Task: estimate the HSE06 hybrid DFT result for LiLa2AgO2Se2 [P-4m2] (same cell size and shape as LiLa2AgO2S2).
Answer: computed smallest direct gap 3.240 eV

Q: What does HSE06 hybrid DFT give for Hf2SnSe6 [C2/m] (+5.4% shear strain between [010] and [100])?
A: The computed smallest direct gap is 1.379 eV.

Q: What does HSE06 hybrid DFT give for Na5NpO6 [C2/m] (+2.25% biaxial strain in the (100) plane)?
A: The computed smallest direct gap is 3.286 eV.

Task: estimate the HSE06 hybrid DFT result for thallium silver rhodium hydride (Tl2AgRhH6) [P-3m1].
Answer: computed smallest direct gap 2.440 eV

Task: estimate the HSE06 hybrid DFT result for PtZnGe4N4 [P42/mcm].
Answer: computed smallest direct gap 2.611 eV

Q: What does r2SCAN meta-GGA give for cotunnite-type lead difluoride?
A: The computed smallest direct gap is 5.003 eV.
When PbF2 (CaF2 type, Fm-3m) is measured, the band gap is 5.0 eV (approximate).

Task: estimate the B3PW91 result for Al4P3Sb [Amm2] (-2.4% uniaxial strain along [100]).
Answer: computed smallest direct gap 1.356 eV

Q: What does r2SCAN meta-GGA give for calcium indium aluminum selenide (CaInAlSe4) [I-4] (biaxially strained by +2% in the (100) plane, cell otherwise fixed)?
A: The computed smallest direct gap is 2.765 eV.

Task: estimate the HSE06 hybrid DFT result for NaS [Cmce] (remark: doubtful: it relaxed to a cell whose proportions differ from the given one's by over 8%).
Answer: computed smallest direct gap 3.094 eV and hole mass (harmonic mean over directions) 1.454 m_e

Task: estimate the LDA (VWN) result for Ag3PSe4 [Pmn21].
Answer: computed smallest direct gap 0.408 eV

Q: What does r2SCAN+SOC give for MgGaAlSeS2Te [P1] (biaxially strained by +1.6% in the (001) plane, cell otherwise fixed)?
A: The computed smallest direct gap is 2.439 eV.

Q: What does HSE06 hybrid DFT give for sodium lutetium iodide (Na3LuI6) [R3]?
A: The computed smallest direct gap is 4.765 eV.